DFT results

r2SCAN+U predicts that Mn3SiO4F2 in Pnma, #62 has a vibrational entropy (50 K) of 12 J/(mol K), a vibrational entropy (100 K) of 51 J/(mol K), a vibrational entropy (200 K) of 136 J/(mol K), a vibrational entropy (298 K) of 207 J/(mol K), a vibrational entropy (600 K) of 356 J/(mol K) and a vibrational entropy (1000 K) of 477 J/(mol K).

PBEsol+DMFT predicts that the Fe-Sn compound Fe5Sn7 in I4mm, #107 has an electronic heat capacity coefficient γ of 145.8 mJ/(mol K²).

r2SCAN predicts that MoPdPt in Pnma has an energy above hull of 3 meV/atom, a cohesive energy of 5.39 eV/atom, a states at Fermi level of 0.65 per eV per atom, an unenhanced Sommerfeld coefficient of 4.59 mJ/(mol K²), a density of 14.71 g/cm³ and a formation energy with spin-orbit coupling of -0.247 eV/atom.

r2SCAN gives NdCoAl4 in Pmma an energy above hull of 0.0 meV/atom, a states at Fermi level of 0.25 per eV per atom, an unenhanced Sommerfeld coefficient of 3.54 mJ/(mol K²) and a density of 4.91 g/cm³.

r2SCAN predicts that the Ni-Pd-Ag compound Ni2Pd8Ag in C2/m, #12 has an energy above hull of 23 meV/atom, a cohesive energy of 4.10 eV/atom, a states at Fermi level of 0.69 per eV per atom, an unenhanced Sommerfeld coefficient of 18.0 mJ/(mol K²) and a density of 11.18 g/cm³.

r2SCAN gives the W-Mo-Al compound W5Mo6Al in Immm, #71 an energy above hull of 68 meV/atom, a cohesive energy of 6.46 eV/atom, a states at Fermi level of 0.65 per eV per atom, an unenhanced Sommerfeld coefficient of 18.4 mJ/(mol K²), a density of 13.46 g/cm³ and a formation energy with spin-orbit coupling of -0.014 eV/atom.

r2SCAN gives antiperovskite Ti3InC in Pm-3m, #221 a mean linear thermal expansion coefficient at 300 K of 6.972 10⁻⁶/K, a mean Grüneisen parameter at 300 K of 1.395, a heat capacity at constant pressure at 300 K of 108.10 J/(mol K) and an entropy at 298.15 K of 123.25 J/(mol K).

PBEsol+DMFT predicts that Ca2Mn4N2AsP in Amm2, #38 (remark: not the ground state) has an electronic heat capacity coefficient γ of 82.54 mJ/(mol K²).

r2SCAN predicts that Pt2InGa in Pmmn has an energy above hull of 0.0 meV/atom, a cohesive energy of 4.83 eV/atom, a states at Fermi level of 0.27 per eV per atom, an unenhanced Sommerfeld coefficient of 2.56 mJ/(mol K²), a density of 12.99 g/cm³ and a formation energy with spin-orbit coupling of -0.647 eV/atom.

PET-OMAD-S (machine-learned potential) predicts that the Ru-Rh-Al compound RuRhAl2 in P4/mmm, #123 has an entropy at 298.15 K of 98.40 J/(mol K).

r2SCAN predicts that La3Au7Ga4 in C2/m has an energy above hull of 51 meV/atom, a cohesive energy of 4.08 eV/atom, a states at Fermi level of 0.55 per eV per atom, an unenhanced Sommerfeld coefficient of 18.2 mJ/(mol K²), a density of 11.75 g/cm³ and a formation energy with spin-orbit coupling of -0.733 eV/atom.

PBEsol+DMFT predicts that the (10-10) face of ruthenium aluminum silicide RuAl6Si2 in P-62m, #189 (slab thickness = 5.8 Å) has an electronic heat capacity coefficient γ of 5.859 mJ/(mol K²).

r2SCAN gives the yttrium molybdenum germanide YMoGe in Pnma, #62 an energy above hull of 96 meV/atom, a cohesive energy of 5.10 eV/atom, a states at Fermi level of 0.44 per eV per atom, an unenhanced Sommerfeld coefficient of 3.09 mJ/(mol K²) and a density of 7.20 g/cm³.

r2SCAN gives the Sr-Zn-In compound SrZn3In9 in C2/m, #12 an energy above hull of 86 meV/atom, a cohesive energy of 2.23 eV/atom, a states at Fermi level of 0.38 per eV per atom, an unenhanced Sommerfeld coefficient of 11.6 mJ/(mol K²) and a density of 6.87 g/cm³.

r2SCAN predicts that the Mg-Au-Zn compound Mg3Au2Zn2 in Cmmm, #65 has an energy above hull of 74 meV/atom, a cohesive energy of 2.48 eV/atom, a states at Fermi level of 0.28 per eV per atom, an unenhanced Sommerfeld coefficient of 4.55 mJ/(mol K²), a density of 8.28 g/cm³ and a formation energy with spin-orbit coupling of -0.355 eV/atom.

r2SCAN predicts that ordered ZrTiSb0.5As0.5 in I4mm, #107 has an energy above hull of 21 meV/atom, a cohesive energy of 5.25 eV/atom, a states at Fermi level of 0.52 per eV per atom, an unenhanced Sommerfeld coefficient of 3.66 mJ/(mol K²), a density of 6.87 g/cm³ and a formation energy with spin-orbit coupling of -0.893 eV/atom.

r2SCAN predicts that RuTi2 in I4/mmm has a lowest optical phonon at the zone centre (negative if imaginary) of 209.6 cm⁻¹, a mean linear thermal expansion coefficient at 300 K of 7.879 10⁻⁶/K, a thermal expansion coefficient across the c axis at 300 K of 7.585 10⁻⁶/K, a thermal expansion coefficient along the c axis at 300 K of 8.467 10⁻⁶/K, a mean Grüneisen parameter at 300 K of 1.606 and a heat capacity at constant pressure at 300 K of 71.34 J/(mol K).

PBEsol+DMFT predicts that the Ru-Al compound RuAl2 in I4/mmm, #139 has an electronic heat capacity coefficient γ of 0.645 mJ/(mol K²).

r2SCAN+rVV10 gives the zinc beryllium telluride ZnBeTe2 in Pmn21, #31 an isochoric heat capacity (50 K) of 32.8 J/(mol K), an isochoric heat capacity (100 K) of 58.8 J/(mol K), an isochoric heat capacity (200 K) of 81.2 J/(mol K), an isochoric heat capacity (298 K) of 90.0 J/(mol K), an isochoric heat capacity (600 K) of 97.2 J/(mol K) and an isochoric heat capacity (1000 K) of 98.8 J/(mol K).

PBEsol+DMFT predicts that the Zr-Pd-Cu compound ZrPd2Cu in I4/mmm, #139 (same cell size and shape as ZrPd2Au) has an electronic heat capacity coefficient γ of 3.976 mJ/(mol K²).

r2SCAN+rVV10 gives MnGeSe3 in P21/m, #11 an energy above hull of 63 meV/atom, a cohesive energy of 3.62 eV/atom, a states at Fermi level of 0.41 per eV per atom, an unenhanced Sommerfeld coefficient of 4.80 mJ/(mol K²) and a density of 5.56 g/cm³.

PBEsol+DMFT gives LaY2Co4Ga2 in C2/m (+2.25% uniaxial strain along [001], other dimensions held) an electronic heat capacity coefficient γ of 39.384 mJ/(mol K²).

r2SCAN predicts that the Sr-Zn-Ga compound Sr2Zn7Ga in P-4m2, #115 has an energy above hull of 33 meV/atom, a cohesive energy of 1.95 eV/atom, a states at Fermi level of 0.44 per eV per atom, an unenhanced Sommerfeld coefficient of 10.4 mJ/(mol K²) and a density of 5.83 g/cm³.

PBEsol+DMFT gives CaCo4In6 in I-42m an electronic heat capacity coefficient γ of 58.95 mJ/(mol K²).